hexagonal Sc3In (space group P63/mmc) by r2SCANh => net magnetic moment 1.95 μB/formula unit
Fe(OH)Cl (space group P6₃mc, no. 186) by r2SCAN+rVV10 => net magnetic moment 0.00 μB/formula unit
EuIn₂Bi₂ (space group P3̄m1, no. 164) by PBEsol (remark: another spin order may be lower) => net magnetic moment 7.06 μB/formula unit
RhRuF₆ (space group R3̄, no. 148) by r2SCAN+rVV10 => net magnetic moment 0.00 μB/formula unit
VMoTe2 (space group P-3m1) by r2SCAN (remark: doubtful; another spin order may be lower) => net magnetic moment 1.00 μB/formula unit
Li₂Mn₃Si₃O₁₀ (space group C2/c, no. 15) by r2SCAN+U => net magnetic moment 0.00 μB/formula unit
PdRe₂O₈ (space group P3̄, no. 147) by r2SCAN+rVV10 => net magnetic moment 2.00 μB/formula unit
Pt₅GaAs (space group P4/mmm, no. 123) by r2SCAN => net magnetic moment 0.00 μB/formula unit
TiWCo₄ (space group F4̄3m, no. 216) by PBEsol => net magnetic moment 1.38 μB/formula unit
Nd₂AlO₃N (space group I4mm, no. 107) by r2SCAN (remark: 4f moments left out) => net magnetic moment 0.00 μB/formula unit
NaNi(SO4)F (space group C2/c) by r2SCAN => net magnetic moment 0.00 μB/formula unit
Sr₂Tl₃In₃ (space group P6̄m2, no. 187) by r2SCAN => net magnetic moment 0.00 μB/formula unit
laitakarite (Bi4Se3) (space group R-3m) by r2SCAN+D4 => net magnetic moment 0.00 μB/formula unit
CaAm₂(BO₃)₂ (space group C2/m, no. 12) by r2SCAN => net magnetic moment 14.00 μB/formula unit
Fe₃Ge (space group Pm3̄n, no. 223) by r2SCAN+SOC => net magnetic moment 7.97 μB/formula unit
K₂LaIrO₆ (space group Fm3̄m, no. 225) by r2SCAN => net magnetic moment 0.00 μB/formula unit
CaPt(OH)₆ (space group P3̄1c, no. 163) by r2SCAN+rVV10 => net magnetic moment 0.00 μB/formula unit
Li₂SnGeF₆ (space group R3m, no. 160) by r2SCAN => net magnetic moment 0.00 μB/formula unit
SbFeO2F2 (space group C2/c) by BLYP+U => net magnetic moment 0.00 μB/formula unit
MnAl2VS5 (space group Pm) by r2SCAN => net magnetic moment 0.00 μB/formula unit
RuZn₇ (space group Fm3̄m, no. 225) by r2SCAN => net magnetic moment 0.37 μB/formula unit
SnNbO₄ (space group Cm, no. 8) by r2SCAN+rVV10 => net magnetic moment 0.00 μB/formula unit
LaBiFe₂O₆ (space group R3, no. 146) by r2SCAN+U => net magnetic moment 0.00 μB/formula unit
Co₄N (space group Pm3̄m, no. 221) by rSCAN => net magnetic moment 6.73 μB/formula unit
Fe₃PtB₂ (space group Fmm2, no. 42) by TPSS (remark: another spin order may be lower) => net magnetic moment 7.0 μB/formula unit
alpha-NiAs₂ by r2SCAN => net magnetic moment 0.00 μB/formula unit
Al₂Co₃ (space group R3̄m, no. 166) by PBEsol (remark: another spin order may be lower) => net magnetic moment 3.17 μB/formula unit
Be₁₅SnTe₈S₈ (space group C2, no. 5) by r2SCANh => net magnetic moment 0.00 μB/formula unit
CuIn₅Se₈ (space group P4̄2m, no. 111) by r2SCAN => net magnetic moment 0.00 μB/formula unit
ZrSnGe (space group P2₁/m, no. 11) by r2SCAN => net magnetic moment 0.00 μB/formula unit
BaIrH₆ (space group R3̄m, no. 166) by r2SCAN+SOC (remark: another spin order may be lower) => net magnetic moment 0.71 μB/formula unit
RbFeV₂O₇ (space group P2/c, no. 13) by PBE+U => net magnetic moment 0.00 μB/formula unit